{"formula": "cubic AlRu2W", "sg": "Fm-3m", "xc": "DFT-LDA", "unit-cell volume (16 atoms) [Å³]": 219.4}
{"formula": "InGaNAs", "sg": "R3m", "xc": "DFT (r2SCAN)", "unit cell volume (hexagonal axes, 12 atoms) [Å³]": 229.6}
{"formula": "CePaV2O8", "sg": "C2", "xc": "r²SCAN+U", "volume of the conventional unit cell (24 atoms) [Å³]": 284.6}
{"formula": "orthorhombic Zn3MgSTe3", "sg": "Amm2", "xc": "PET-OMat-S (machine-learned potential)", "volume of the unit cell [Å³]": 453.5, "number of atoms in the cell": 16, "volume per atom [Å³]": 28.34}
{"formula": "B2 AlPt", "sg": "Pm-3m", "xc": "DFT (PBEsol)", "volume of the unit cell (2 atoms) [Å³]": 28.68}
{"formula": "antifluorite dilithium sulfide", "sg": "Fm-3m", "xc": "DFT (PBEsol)", "unit cell volume [Å³]": 184.4, "number of formula units Z": 4}
{"formula": "orthorhombic Nb2LaO6", "sg": "Pnma", "xc": "DFT (r2SCAN)", "unit cell volume [Å³]": 473.0, "number of atoms in the cell": 36}
{"formula": "tetragonal Ga4CoRh3", "sg": "P4/mmm", "xc": "PET-OMat-S (machine-learned potential)", "volume of the unit cell (Z = 1) [Å³]": 108.2, "volume per atom [Å³]": 13.53}
{"formula": "Al2PAs", "sg": "P3m1", "xc": "DFT (PBEsol)", "conventional cell volume [Å³]": 259.4, "number of formula units Z": 3}
{"formula": "tetragonal Al4RhNi", "sg": "P4/mmm", "xc": "DFT (r2SCAN)", "unit cell volume [Å³]": 94.27, "number of formula units Z": 1}
{"formula": "orthorhombic SnLi2TeO6", "sg": "Pnn2", "xc": "DFT (r2SCAN)", "volume of the unit cell (Z = 2) [Å³]": 218.6, "volume per atom [Å³]": 10.93}
{"formula": "orthorhombic Rh4FeCu3O9", "sg": "Cmc21", "xc": "r²SCAN+U", "volume of the conventional unit cell [Å³]": 1557, "number of atoms in the cell": 136}
{"formula": "rhombohedral LaKO2", "sg": "R-3m", "xc": "HSEsol", "cell volume (hexagonal axes) [Å³]": 216.7, "number of atoms in the cell": 12}
{"formula": "triclinic VKOBr3Cl", "sg": "P1", "xc": "rVV10", "volume of the unit cell [Å³]": 176.3, "number of atoms in the cell": 7}
{"formula": "rhombohedral Sc16PbSi15O56", "sg": "R-3m", "xc": "DFT (r2SCAN)", "unit-cell volume (hexagonal axes) [Å³]": 2460, "number of atoms in the cell": 264}
{"formula": "orthorhombic In2Sb2PAs3", "sg": "Pmm2", "xc": "DFT (PBEsol)", "conventional cell volume [Å³]": 183.7, "number of formula units Z": 1}